According to MACE-MPA-0 (machine-learned potential), IrCoGe$_{2}$ (space group P2$_{1}$) has a unit cell volume (8 atoms) of 111.0 Å³.
According to DFT (r2SCAN), Mg$_{3}$Sb$_{2}$ (space group Pn-3m) has a unit cell volume (Z = 2) of 290.0 Å³ and a volume per atom of 29.00 Å³.
According to SevenNet-l3i5 (machine-learned potential), V$_{4}$TiCN$_{4}$ (space group P3m1) has a cell volume (10 atoms) of 89.46 Å³.
At the SevenNet-l3i5 (machine-learned potential) level, CrGeO$_{4}$ (space group Cmmm) shows a unit cell volume of 118.0 Å³ and a number of atoms in the cell of 12.
According to DFT (r2SCAN), AuGeAs$_{2}$ (space group C2/m) has a unit cell volume of 161.5 Å³ and a number of atoms in the cell of 8.
At the r2SCAN+rVV10 level, Cd$_{4}$ZnSe$_{5}$ (space group I-4) shows a volume of the conventional unit cell of 541.2 Å³ and a number of formula units Z of 2.
According to PET-MAD-S 1.6 (machine-learned potential), CsCl-type MgAu has a unit cell volume (Z = 1) of 35.24 Å³.
At the MACE-MPA-0 (machine-learned potential) level, Co$_{2}$GeSi (space group P2$_{1}$/m) shows a volume of the unit cell (8 atoms) of 99.08 Å³.
At the DFT (r2SCAN) level, In3B2As5 (space group R3m) shows a unit-cell volume (hexagonal axes) of 672.0 Å³ and a number of formula units Z of 3.
According to RPBE, K$_{3}$B$_{6}$O$_{10}$Cl (space group R3m) has a unit cell volume (hexagonal axes, 60 atoms) of 848.4 Å³.
According to PET-MAD-S 1.6 (machine-learned potential), Li$_{3}$AsSe$_{3}$S (space group Cm) has a conventional cell volume of 367.6 Å³, a number of atoms in the cell of 16 and a volume per atom of 22.98 Å³.
At the revPBE level, L12 Ag3Mg (space group Pm-3m) shows a unit cell volume (Z = 1) of 74.72 Å³ and a volume per atom of 18.68 Å³.
At the DFT (PBEsol) level, MgTl$_{2}$Se$_{4}$ (space group P-42m) shows a unit cell volume (7 atoms) of 200.8 Å³.
According to DFT (r2SCAN), CoFeRhSe$_{4}$ (space group P4$_{1}$22) has a conventional cell volume (28 atoms) of 535.1 Å³.
According to vdW-DF-cx, TaTe$_{5}$ (space group Cmcm) has a unit cell volume of 714.5 Å³, a number of formula units Z of 4 and a volume per atom of 29.77 Å³.
According to HISS, CePdP (space group P63/mmc) has a unit cell volume of 122.6 Å³ and a number of formula units Z of 2.
At the DFT (r2SCAN) level, La$_{5}$ZnGa$_{4}$ (space group P4/mmm) shows a conventional cell volume (Z = 1) of 268.0 Å³.
According to DFT (PBEsol), LiPbH$_{3}$ (space group Pm-3m) has a conventional cell volume of 52.31 Å³ and a number of atoms in the cell of 5.
At the DFT (r2SCAN) level, Ba$_{3}$IrO$_{5}$ (space group P42$_{1}$2) shows a cell volume (Z = 2) of 328.3 Å³.
According to DFT (r2SCAN), Ba$_{3}$Mg$_{2}$As$_{4}$ (space group C2/m) has a conventional cell volume (18 atoms) of 535.5 Å³ and a volume per atom of 29.75 Å³.
According to hybrid DFT (HSE06), Cd2Sn2AsP2Sb (space group C2) has a cell volume V of 453.4 Å³ and a number of atoms in the cell of 16.
According to r2SCAN+rVV10, La$_{5}$InTe$_{8}$ (space group I-4) has a unit-cell volume of 914.2 Å³ and a number of atoms in the cell of 28.
According to DFT (PBE), Cd$_{3}$ZnS$_{2}$Te$_{2}$ (space group Cmm2) has a unit cell volume (16 atoms) of 463.5 Å³.
According to PET-OMAD-S (machine-learned potential), HgZnGaP$_{2}$ (space group P2/m) has a unit-cell volume of 91.23 Å³ and a number of atoms in the cell of 5.